First-principles data

r2SCAN predicts that hexagonal Ge1 Pd1 Ti1 [P-62m] has a conventional cell volume (Z = 3) of 139.9 Å³. LDA predicts that cubic Au2 Mn1 Sn1 [Fm-3m] has a cell volume (Z = 4) of 278.6 Å³. r2SCAN gives MoRh3Al2 [P4/mmm] a cell volume V (Z = 1) of 81.72 Å³ and a volume per atom of 13.62 Å³. PET-OMAD-S (machine-learned potential) predicts that rhombohedral B1 Br1 Ca2 N2 [R-3m] has a unit cell volume (hexagonal axes) of 325.2 Å³, a number of formula units Z of 3 and a volume per atom of 18.07 Å³. rev-vdW-DF2 predicts that ZrSe2 [R-3m] has a unit cell volume (hexagonal axes) of 235.8 Å³, a number of atoms in the cell of 9 and a volume per atom of 26.20 Å³. PBEsol gives hexagonal Cu2 Nb1 [P6/mmm] a cell volume V (3 atoms) of 39.92 Å³. TM gives rhombohedral C2 Ca1 O6 Pb1 [R-3] a cell volume (hexagonal axes, Z = 3) of 401.3 Å³. r2SCAN+D4 gives orthorhombic Cl1 O1 Rh1 [Pmmn] a unit cell volume of 97.38 Å³ and a number of atoms in the cell of 6.